Computed values

- Sr3LaFe2Ta2O12 in P1: r²SCAN density 6.99 g/cm³, energy above competing phases 9 meV/atom, cohesive energy 6.43 eV/atom
- CaCu2O3 in Pmmn: r2SCAN+U density 4.93 g/cm³, energy above competing phases 30 meV/atom
- Sc3SbTe2 in Immm: r2SCAN+rVV10 density 5.62 g/cm³, energy above competing phases 42 meV/atom, cohesive energy 4.68 eV/atom, states at Fermi level 0.62 per eV per atom
- YCo2GaO5 in P63/mmc: r²SCAN density 5.39 g/cm³, energy above competing phases 85 meV/atom, cohesive energy 5.53 eV/atom
- Ca3Al2Sn2SiO12 in I4122, no spin: r²SCAN density 4.44 g/cm³, cohesive energy 5.87 eV/atom
- Cd3Ta2O8 in C2/c: r²SCAN density 7.64 g/cm³, energy above competing phases 42 meV/atom, cohesive energy 5.49 eV/atom
- khatyrkite (CuAl2): r²SCAN density 4.52 g/cm³, energy above competing phases 52 meV/atom, cohesive energy 3.85 eV/atom, states at Fermi level 0.32 per eV per atom [experiment: density = 4.42 g/cm³ (khatyrkite, calculated from X-ray cell, natural crystal with minor Zn)]
- a-Ga0.39Sn0.34Zn0.27O1.535: r2SCAN+rVV10 (remark: a learned potential made the glass) density 6.020 g/cm³, Young's modulus 125.024 GPa, mean coordination of the cations 5.029, mean bond length 1.990 Å, formation energy -1.816 eV/atom
- a-Si0.81Sr0.13Ta0.06O1.9: a learned potential density 2.839 g/cm³, number density 65.793 atoms/nm³, mean coordination of the cations 4.429
- CoI2F2 in Cmmm: r2SCAN+U+rVV10 density 5.36 g/cm³
- RhIr7 in Fm-3m: r²SCAN density 21.27 g/cm³, mean distance to the nearest neighbour 2.714 Å, lattice constant a 7.677 Å, mean distance from the Rh site to its 12 nearest neighbours 2.714 Å
- V6WFe in Amm2: r²SCAN density 8.53 g/cm³